Computed values

- KMgBS3 (P213, No. 198): r²SCAN volume 24.0 Å³ per atom
- Ca2ScSbO6 (R3, No. 146): r²SCAN electronic permittivity by r2SCAN 3.84
- K2TlAlTe4 (I-42m): GGA-PBEsol static permittivity 13.6
- TiSnS3 (C2/m): r2SCAN+rVV10 density 3.89 g/cm³, cohesive energy 4.60 eV/atom
- NbFeRh2 (P4/mmm): r²SCAN computed band gap 0.00 eV
- Cs2NaMn3Sn3 (P6/mmm, No. 191): r²SCAN net moment 0.00 μB per atom
- Si2HfMo2N5 (R3m, No. 160): GGA-PBEsol energy of formation -0.65 eV per atom
- BaHfZn2 (P4/mmm, No. 123), uniaxial strain ∥ [110]: -1%: SevenNet-l3i5 (machine-learned potential) (remark: doubtful: it relaxed to a cell whose proportions differ from the given one's by over 8%) volume 24.5 Å³ per atom
- LiSrSb (Pnma, No. 62), gap: HSE06, wavelength: 589, thickness: 500: r2SCAN+rVV10 computed Kane energy of the transition across the least direct gap 0.00 eV
- tungsten dioxydiiodide (Imm2, No. 44): HSE computed least direct gap 0.71 eV
- NaLi4I5 (Cmc21, No. 36): r2SCAN+rVV10 (remark: without LO-TO splitting) top optical phonon 330 cm⁻¹
- CaSn3I8 (R-3m, No. 166): r2SCAN+rVV10 density 4.81 g/cm³, energy above competing phases 1 meV/atom, cohesive energy 2.87 eV/atom